Calculated properties

Formula; Symmetry; Case; Method; Result
fluorite-type PtAl2; Fm-3m; +3% biaxial strain in the (110) plane; PBE+rVV10L; "density of states within about 0.2 eV of the Fermi level 0.404 states/eV per atom; mean Fermi velocity 9.603 10⁵ m/s; Drude plasma energy (mean over directions) 7.771 eV; resistivity times mean free path, ρλ (mean over directions) 8.422 10⁻¹⁶ Ω m²; mean in-plane stress, positive in tension 3.529 GPa"
potassium copper iron sulfide (KCuFeS2); I-4m2; -; r²SCAN; volume 19.8 Å³ per atom
Li4MoO5; P-1; -; DD-r2SCANH with spin-orbit coupling; excess of the least direct gap over the band gap by DD-r2SCANH 0.06 eV
CdZnS2; Pmc21; -; r2SCAN+rVV10; volume 22.0 Å³ per atom
lithium platinum chloride (Li2PtCl6); Fm-3m; -; WC; hole mass (harmonic mean over directions) 2.067 m_e
neptunium palladium gold germanide (NpPdAuGe2); I-4m2; -; GGA-PBE; "density 11.67 g/cm³; energy above competing phases 46 meV/atom; cohesive energy 4.20 eV/atom; states at Fermi level 0.78 per eV per atom"
Cs3LiF4; Pm-3m; -; GGA-PBEsol; "mean electronic relative permittivity 2.332; long-wavelength refractive index (mean over directions) 1.527; birefringence (extraordinary less ordinary index) 0.000"
Zr5Si3; I4/mcm; -; r²SCAN; net magnetic moment 0.00 μB per atom